compound  space group  theory  result
tetragonal AuPd₄Sc₅  P4/mmm, No. 123  PET-OMat-S (machine-learned potential)  conventional cell volume 185.6 Å³; number of formula units Z 1
monoclinic Se₄₈S₇  C2, No. 5  HSE06  conventional cell volume (Z = 2) 3804 Å³
La2Ir3CuAl4  P-4m2  PBEsol  conventional cell volume 184.6 Å³; number of formula units Z 1
monoclinic Pt₂GeSi  P2₁/m, No. 11  PBEsol  conventional cell volume 124.4 Å³; number of formula units Z 2; volume per atom 15.55 Å³
tetragonal chromium monoboride  -  MACE-MPA-0 (machine-learned potential)  conventional cell volume 131.5 Å³; number of atoms in the cell 16
monoclinic ordered SrHf₀.₅Ti₀.₅O₃  C2/m, No. 12  r²SCAN  conventional cell volume (20 atoms) 255.6 Å³; volume per atom 12.78 Å³
cubic chromium  Im3̄m, No. 229  r²SCAN  conventional cell volume (2 atoms) 22.39 Å³
tetragonal GaPd₃Ca₂Si₄  P4̄m2, No. 115  r²SCAN  conventional cell volume (10 atoms) 175.4 Å³
cubic TaGe  Fm3̄m, No. 225  TPSS  conventional cell volume 143.2 Å³; number of atoms in the cell 8
Si3CGe2  I-4m2  r²SCAN+rVV10+SOC  conventional cell volume 203.7 Å³; number of formula units Z 2
HfMoSe4  C2/m  r²SCAN+rVV10  conventional cell volume (12 atoms) 282.2 Å³
orthorhombic Al₅Ni₂Co₂Ru  Amm2, No. 38  r²SCAN  conventional cell volume (Z = 2) 239.7 Å³